Simulation summary

r2SCAN+U predicts that CrPaSb2O8 (Cmmm) has a volume of the unit cell (24 atoms) of 313.7 Å³.